DFT results

r2SCAN predicts that In<sub>3</sub>Al<sub>2</sub>P<sub>3</sub>Sb<sub>2</sub> [#160] (under +2.25% shear between [11-20] and [0001]) has a lowest optical phonon frequency at Γ (imaginary shown as negative) of 30.15 cm-1. HSE06 predicts that Ca2Sc2Pb2O [I4/mmm] has a calculated band gap with SOC of 0.00 eV. r2SCAN+rVV10 with HSE06 band edges gives Te<sub>i</sub> in BiSbTe<sub>3</sub> [#10] (growth conditions giving the lowest defect formation energy) a defect formation energy at mid-gap of 1.80 eV. Meep, on r2SCAN predicts that Bi5Cu4S10 [C2/m] has an extinction ratio of the wire-grid polariser at a wavelength of 365 nm of 34.6 dB and a wire-grid polarizer transmittance at 365 nm of 64 %. r2SCAN+rVV10 predicts that RbLi2TeCl [I4mm] has a hole eff. mass (ab plane) of 0.74 m_0. r2SCAN+rVV10 gives Ba<sub>2</sub>RhAs [#11] a V/N of 29.6 Å^3/atom. r2SCAN predicts that TiTa<sub>3</sub>N<sub>4</sub> [#221] has a plasma energy of 10.41 eV, a root-mean-square Fermi velocity of 10.3 ×10⁵ m/s and a product of electrical resistivity ρ and carrier mean free path λ of 4.77 ×10⁻¹⁶ Ω m². r2SCAN gives NaCu2(SO4)2(OH)·H2O [Cm] a m<sub>e</sub>* along b of 11 m_0 and an electron effective mass along a direction 7° from [100] of 50 m_0. r2SCAN+rVV10 gives C<sub>5</sub>H<sub>7</sub>N<sub>5</sub>O<sub>6</sub> [#2] an average Bader charge of C of 1.23 e, an average Bader charge of H of 0.54 e, an average Bader charge of O of -0.91 e and an average Bader charge of N of -0.90 e. HSE06 predicts that In<sub>2</sub>BiP [#122] has a calculated band gap with SOC of 0.06 eV. r2SCAN gives Ca<sub>2</sub>Rh<sub>2</sub>Si [#15] a 450 nm reflectance of 49 %, a 550 nm reflectance of 51 %, a 633 nm reflectance of 50 % and a 650 nm reflectance of 49 %. r2SCAN with HSE06 band edges predicts that Cu<sub>Mg</sub> in MgP<sub>2</sub>O<sub>6</sub> [#15] (Wyck. 4c, x/a = 0.25, y/b = 0.25, z/c = 0) has a no. of unpaired e⁻ (charge +1) of 2, a no. of unpaired e⁻ (charge 0) of 1 and a no. of unpaired e⁻ (charge -1) of 0.00. r2SCAN gives Sc5Ag [P4/mmm] a NN Sc–Ag separation of 2.97 angstrom and a nearest-neighbour Sc–Sc distance of 3.21 angstrom. r2SCAN gives LaAs3 [C2/m] an elastic shear modulus of 34.1 GPa, a modulus of elasticity in tension of 87.7 GPa, a ν of 0.29, a volumetric mass density of 6.36 g/cm3, an incompressibility K of 67.6 GPa and an elastic anisotropy index Aᵁ of 0.42. r2SCAN+rVV10 predicts that Sr<sub>2</sub>PtBr [#11] has a density of states at the Fermi energy including spin-orbit interaction of 0.39 per eV per atom. r2SCAN gives Mn<sub>2</sub>PdPt<sub>3</sub> [#26] a Fermi-level DOS projected onto Mn 3d orbitals (per eV per Mn atom) of 0.14, a Fermi-level DOS projected onto Pd 4d orbitals (per eV per Pd atom) of 0.36 and a Fermi-level DOS projected onto Pt 5d orbitals (per eV per Pt atom) of 0.48. G₀W₀@HSE06 with spin-orbit coupling predicts that ZnSnSb<sub>2</sub> [#51] (start: HSE06) has an energy margin of the topological classification (G0W0) of 0.38 eV, a signed inversion gap at the G0W0 level (negative when bands are inverted) of -0.38 eV and a lasting inversion energy from one-shot GW of -0.38 eV. LDA predicts that LuWO<sub>4</sub> [#65] has a formation energy from the elements of -2.96 eV per atom. r2SCAN gives Li4InSbO6 [C2] a formation energy from the elements of -2.00 eV per atom. PBEsol gives Ag<sub>5</sub>Li<sub>3</sub> [#123] (under an applied pressure of 9 GPa) a V/N of 14.6 Å^3/atom. r2SCAN+SOC gives Cu<sub>2</sub>CdSnSe<sub>2</sub>S<sub>2</sub> [#5] (remark: The undoped crystal's own electrons and holes change the coefficient by 10 μV/K or more up to 10¹⁹ per cm³ at 300 K, up to 10²⁰ at 600 K and up to 10²⁰ at 900 K, and the second set's often at heavier doping and lower temperature too. Those values, of which some even have their sign reversed, hang on the gap, and on giving electrons and holes the same relaxation time. r2SCAN usually makes a gap too narrow. HSE06 gives these bands a gap of 0.83 eV) a thermopower of the undoped material at 300 K assuming DOS-proportional scattering of -137 μV K⁻¹, a thermopower of the undoped material at 600 K assuming DOS-proportional scattering of -67 μV K⁻¹ and a thermopower of the undoped material at 900 K assuming DOS-proportional scattering of -48 μV K⁻¹. r2SCAN predicts that Gd<sub>2</sub>W<sub>2</sub>O<sub>9</sub> [#14] (remark: without LO-TO splitting) has a highest phonon wavenumber at q = 0 (without LO–TO splitting) of 908 cm-1. r2SCAN gives the (111) surface of Mn11Pd21 [P4/mmm] (remark: on the MnPd3 side of (111), S next to Mn, H to Pd) a H<sub>2</sub>S dissociation barrier relative to the adsorbed molecule at the r2SCAN level of 0.06 eV and an energy of the H<sub>2</sub>S dissociation transition state with the r2SCAN functional of -0.498 eV. HSE06 predicts that EuAg<sub>2</sub>SnS<sub>4</sub> [#23] has a calculated min. direct gap of 1.02 eV.